Calculated properties

- ZrB₁₂ (zirconium boride) in Fm3̄m: DFT (r2SCAN) energy of formation -0.23 eV per atom
- Zn₃Cd₂S₃Se₂ in Imm2, (010) in-plane biaxial strain of +2%: Stillinger-Weber (force field) energy relative to the unstrained cell 7.374 meV/atom, mean in-plane stress, positive in tension 2.536 GPa
- KCuMnTe₃ (potassium copper manganese telluride) in P2₁/m: r²SCAN+rVV10 nearest neighbours (Cu–Te) 2.60 Å, nearest neighbours (Mn–Te) 2.73 Å, nearest neighbours (K–Te) 3.48 Å
- chalcopyrite SnCdP₂, Pᵢ center: hybrid DFT (HSE06) transition level above valence band (+1/0) 1.01 eV, transition level below conduction band (+1/0) 0.20 eV
- Zr-In compound Zr₄In in Imma: DFT (r2SCAN) bulk modulus 96 GPa
- BaSr₂MgO (barium strontium magnesium oxide) in P4/mmm: SevenNet-0 (machine-learned potential) elastic Debye temperature 203.9 K
- Ca₆ZrSe₈ (calcium zirconium selenide) in Fm3̄m, (100) surface plane, Ca₂ZrSe₄-terminated, with Se beneath and, on the other side, Se-terminated, with Ca₄Se₂ beneath: r²SCAN+rVV10 mean surface energy 0.54 J/m², mean tensile surface stress averaged over directions 0.7 N/m
- Cu2Al2TeSe3 in C2, Te on Se's site, site 4c at 0.25 0.26 0.75, in the growth that favours it most: r²SCAN with HSE06 band edges formation energy with Fermi level in mid gap 0.07 eV